First-principles data

Task: estimate the r2SCAN result for YTi2Si4 in Immm, orthorhombic.
Answer: absorption of a small sphere in water (400 to 700 nm) 15 μm²/μm³ and absorption of a small sphere in water (700 to 1350 nm) 4.8 μm²/μm³

Q: What does r2SCAN give for iridium-193 Mössbauer spectra of Sr2IrPt3As4 in P-4m2, tetragonal?
A: The isomer shift against Ir metal (Ir) is -1.05 mm/s.

Task: estimate the r2SCAN result for PtAu2F8 in P21/c, monoclinic.
Answer: electrons per atom (filled shells, Pt 5d) 7.4, band centre from the valence band top (filled shells, Pt 5d) -4.08 eV, electrons per atom (filled shells, Au 5d) 9.2, band centre from the valence band top (filled shells, Au 5d) -2.22 eV, electrons per atom (filled shells, F 2p) 5.5 and band centre from the valence band top (filled shells, F 2p) -4.31 eV

Task: estimate the PBEsol result for a film, in (110) orientation, of Ta4WRu (~9 Å thick, outermost Ru replaced by Fe).
Answer: work function 4.6 eV

Q: What does r2SCAN give for an Y2IrO6(10-2) slab in P21/c, monoclinic?
A: The surface ionization energy is 6.5 eV.

Q: What does r2SCAN give for Au4AlP10 in R3m?
A: The electrons per atom (filled shells, Au 5d) is 9.5, the band centre from the Fermi level (filled shells, Au 5d) is -4.75 eV, the electrons per atom (filled shells, Al 3p) is 2.0, the band centre from the Fermi level (filled shells, Al 3p) is -4.22 eV, the electrons per atom (filled shells, P 3p) is 3.5 and the band centre from the Fermi level (filled shells, P 3p) is -4.61 eV.

Task: estimate the r2SCAN result for W2Ru5GaB2 in P4/mbm.
Answer: energy of formation -0.3 eV/atom

Task: estimate the r²SCAN+U+rVV10 result for CsCoCl3 in P63/mmc, hexagonal.
Answer: Curie Weiss temperature -37 K
Experimentally, it has a Curie-Weiss temperature of -100 K.

Q: What does r2SCAN give for V6SiSb in Pm-3?
A: The plasma frequency is 2.92 eV, the rms Fermi velocity is 1.96 ×10⁵ m/s and the resistivity times mean free path is 13.9 ×10⁻¹⁶ Ω m².

Q: What does r2SCAN give for ordered Cs0.5Rb0.5Ag3TeS in Cm, monoclinic?
A: The hole mass (harmonic mean over directions) is 0.589 m_e, the shear modulus (Hill average) is 7.13 GPa, the Young's modulus (Hill average) is 17.99 GPa, the energy of mixing from CsRbAg6Te4 and CsRbAg6S4 in the C2/m structure is 5.403 meV/atom, the Poisson's ratio (Hill average) is 0.261 and the longitudinal speed of sound in a polycrystal is 2.142 km/s.

Task: estimate the r2SCAN result for a Ba2BiIr3O12(001) slab in C2/m, monoclinic (top layer O, then Ir and, on the other side, top layer Ba, then 2 O).
Answer: mean surface energy 0.78 J/m² and mean tensile surface stress averaged over directions -1.7 N/m

Task: estimate the HSE06 result for Ga5As3S3 in Pmm2, orthorhombic.
Answer: calculated least direct gap 1.71 eV and calculated band gap with spin-orbit coupling 1.70 eV

Q: What does r²SCAN, from the Fermi surface give for ScTe in P63/mmc, hexagonal?
A: The mean plasma frequency is 2.30 eV.

Q: What does r2SCAN give for a neutral Al-on-Li antisite in Rb2LiAlH6 in P-3m1 (60-atom cell, from the pure elements)?
A: The defect formation energy is 3.4 eV.

Q: What does r2SCAN give for LuBiO4 in P21/c, monoclinic?
A: The electron Frohlich coupling is 1.53, the electron polaron binding is 66 meV, the electron polaron mass is 0.46 m_e, the hole Frohlich coupling is 5.06, the hole polaron binding is 238 meV and the mean longitudinal polar phonon is 42 meV.

Task: estimate the rVV10 result for As2OS2 in P1, triclinic.
Answer: mean electron mass 0.30 m_e

Q: What does r2SCAN give for YAg in Pm-3m?
A: The interband ε2 (0.5 eV) is 54, the interband ε2 (0.75 eV) is 53, the interband ε2 (1 eV) is 22, the interband ε2 (1.25 eV) is 9.1, the interband ε2 (1.5 eV) is 6.3 and the interband ε2 (2 eV) is 5.9.

Task: estimate the r2SCAN result for iridium-193 Mössbauer spectra of SrIr2In3 in Cmcm, orthorhombic.
Answer: isomer shift against Ir metal (Ir) -0.78 mm/s

Q: What does r2SCAN give for NaLiMnBr4 in I-4, tetragonal?
A: The elastic constant C44 is 4.41 GPa, the largest spin moment on one atom is 4.494 μB, the Poisson's ratio (Hill average) is 0.372, the longitudinal speed of sound in a polycrystal is 1.896 km/s, the transverse speed of sound in a polycrystal is 0.855 km/s and the elastic Debye temperature is 90.08 K.

Task: estimate the r²SCAN0 result for α-CaB4O7.
Answer: lattice constant a 7.782 Å, lattice constant b 9.837 Å, lattice constant c 14.326 Å and cell angle β 121.41 degrees

Task: estimate the r²SCAN+U result for a SrFe3(PO4)3(110) slab in Imma, orthorhombic (top layer half a plane of Fe, then O, from the bulk band edges).
Answer: surface ionization energy 5.5 eV

Task: estimate the r²SCAN+rVV10 result for Cs2Ac2PaS6 in C2/m, monoclinic.
Answer: net moment 0.1 μB/atom

Task: estimate the r2SCAN result for the neutral Ni vacancy (V_Ni) (4-fold site) in Pt2Ni3B2 in C2/m, monoclinic (supercell of 35 atoms).
Answer: mean outward shift of the defect site's first shell of neighbours 0.022 Å and largest shift of a host atom 0.245 Å

Task: estimate the r²SCAN+rVV10 result for a BaTaO3(211) slab in Pm-3m, cubic.
Answer: surface energy 1.6 J/m2

Task: estimate the r2SCAN result for NaCu2S2 in P-3m1.
Answer: bulk modulus 60 GPa

Q: What does r²SCAN+rVV10 with HSE06 band edges give for a LiI(110)/CaPtO3(110) heterostructure?
A: The valence offset (film less substrate) is -0.368 eV and the conduction offset (film less substrate) is 1.49 eV.

Task: estimate the r²SCAN+rVV10 with HSE06 band edges result for S on N's site in C10H8N6Se2Zn in Cmce (site 8f at 0 0.1 0.86).
Answer: zero phonon line (hole capture at charge 0) 1.51 eV, relaxation energy (hole capture at charge 0) 1.01 eV, mean phonon energy (hole capture at charge 0) 47 meV and classical barrier to nonradiative capture (hole capture at charge 0) 0.06 eV

Task: estimate the r²SCAN+rVV10 result for the Bi–Ca antisite pair in Ca3Bi2Te6 in R-3m, rhombohedral (charge: 0).
Answer: energy to exchange two nearby atoms 0.40 eV

Task: estimate the HSE06 result for Ag5AlF8 in I-4.
Answer: calculated band gap 2.2 eV

Q: What does r2SCAN give for LaPt2CuGa2 in Cmmm, orthorhombic?
A: The mean Bader charge (La) is 1.63 e, the mean Bader charge (Pt) is -1.11 e, the mean Bader charge (Cu) is -0.11 e and the mean Bader charge (Ga) is 0.35 e.

Task: estimate the r2SCAN result for Sr5Mg2Zn in Pbam, orthorhombic.
Answer: shear modulus 11.3 GPa, Young's modulus 28.0 GPa, Poisson ratio 0.24, density 2.89 g/cm³, hydrostatic bulk modulus 17.5 GPa and universal anisotropy index 0.37

Q: What does r²SCAN+rVV10 give for glassy Al2O3-SiO2-MgO (32.2 mol% SiO2 and 28 mol% MgO, balance Al2O3) (remark: a learned potential made the glass)?
A: The electronic dielectric constant is 2.64 and the static dielectric constant is 7.89.